| Formula | Space group | Method | Remark | Smallest splitting between the lowest and next conduction bands near the conduction band minimum [eV] | Energy separation to the next conduction band at the CBM [eV] |
|---|---|---|---|---|---|
| magnesium hexafluorostannate | R3̄ | r2SCAN+rVV10 | or more | 5.00 | 5.00 |